Calculated properties

Formula	Symmetry	System	Method	Remark	Enthalpy of formation [eV/atom]
MgIn3Sn4	P4/mmm	-	DFT-r2SCAN	-	0.07
AuAl7	Fm-3m	-	DFT-r2SCAN	-	-0.07
HfZr2N4	Cmcm	-	DFT-HSE06	-	-1.65
FePdPt2O6	Cmmm	-	r2SCAN+U	-	-0.94
(Ta0.75Sb0.25)2O5	C2/c	randomly substituted solid solution	DFT-r2SCAN	-	-2.68
MgLaZnIn2	I-4m2	-	r2SCAN+SOC	-	-0.44
Al2Ga2N2PAs	Amm2	Amm2 order with 50% unlike pairs	DFT (LDA)	doubtful: it includes the strain energy of another functional's geometry	-0.62
ZrMo3Se8	R-3m	-	DFT-HSE06	doubtful: it includes the strain energy of another functional's geometry	-0.64